First-principles data

alpha-MoO3, Mo-site Sb (Sb_Mo)
functional: DFT-HSE06
zero-phonon line for hole capture in charge state -1: 2.31 eV
lattice reorganization energy λ (h⁺ capture, initial q = -1): 1.08 eV
⟨ħω⟩ (h⁺ capture, initial q = -1): 74 meV
HR factor S, lower limit (h⁺ capture, charge state -1): 14.6
classical hole capture barrier (q = -1): 0.35 eV
photoluminescence peak energy for radiative recombination of a valence-band hole with the defect in charge state -1: 1.23 eV

Ti2NbV2B6 [Cmmm]
functional: DFT-r2SCAN
mean Bader basin volume V_Bader of Ti: 8.9 Å³
mean Bader basin volume V_Bader of Nb: 10.9 Å³
mean Bader basin volume V_Bader of V: 10.1 Å³
mean Bader basin volume V_Bader of B: 9.5 Å³

Sc3Ni2CuAl3 [P-62m]
functional: DFT-r2SCAN
occupation n_3d per Sc atom: 1.9
occupied Sc 3d band centre relative to E_F: -1.88 eV
occupation n_3d per Ni atom: 8.9
occupied Ni 3d band centre relative to E_F: -1.95 eV
occupation n_3d per Cu atom: 9.7
occupied Cu 3d band centre relative to E_F: -3.90 eV

monoclinic Ni1 O6 W1 Zn2 [P2_1/c]
functional: r²SCAN+U
Ni-site μ_spin magnitude (incl. SOC): 1.69 μB

monoclinic Br3 Rb1 Zn1 [P2_1]
functional: DFT-r2SCAN
K_0: 9 GPa

monoclinic Mg4 Pd2 Sn3 [C2/m]
functional: DFT-r2SCAN
E_form: -0.37 eV per atom

Cl1 Na1, (110) in-plane biaxial strain of +0.75%
functional: DFT-r2SCAN
hole effective mass (harmonic mean over directions): 1.372 m₀
strain energy: 0.083 meV atom⁻¹
direction-averaged in-plane stress σ_ip (positive for tension): 0.273 GPa

rhombohedral Gd1 La3 O14 Zr4 [R-3m]
functional: r²SCAN shifted to the HSE06 gap
n(0): 2.03
high-frequency dielectric constant: 4.14
refractive index at a wavelength of 589 nm: 2.07
Δn (long-wavelength limit): 0.001
birefringence Δn at 589 nm: 0.001
Abbe no.: 40

tetragonal Al2 Ir2 Mn2 Ta1 V1 [P-4m2]
functional: DFT-r2SCAN
single-crystal elastic constant C11: 440 GPa
single-crystal elastic constant C12: 149 GPa
single-crystal elastic constant C13: 163 GPa
single-crystal elastic constant C33: 435 GPa
single-crystal elastic constant C44: 144 GPa
single-crystal elastic constant C66: 136 GPa

Cu2ZrS3 [P21/m]
functional: DFT-HSE06
calculated minimum vertical gap between the valence and conduction bands: 1.42 eV
calculated band gap including spin-orbit coupling: 1.35 eV

SrAg2Au [Cmcm]
functional: DFT-r2SCAN
lightness (L*): 83
a* value: 3
CIELAB b* (+ yellow, − blue): -2
metric chroma C*_ab: 3

cubic CaSiO3 perovskite [Pm-3m], Re substituting for Ca, 1 in 7
functional: DFT-PBEsol
calculated width of the largest electronic gap close to E_F: 1.599 eV
calculated HOMO-LUMO gap: 1.599 eV